Q: What does r2SCAN give for B2FeRuSr in No. 119?
A: The cell volume (Z = 2) is 156.8 Å³.

Task: estimate the Stillinger-Weber (force field) result for Cd2HgZnS3Se in Pm.
Answer: cell volume 194.6 Å³ and number of formula units Z 1